compound & symmetry & method & heat of formation [eV/atom] \\
\hline
LiCa$_{3}$RuO$_{6}$ & R$\bar{3}$c, rhombohedral & r2SCAN & -2.52 \\
Sr$_{5}$Cd$_{3}$Sb$_{3}$F$_{7}$ & P3, trigonal & r2SCAN+rVV10 & -2.62 \\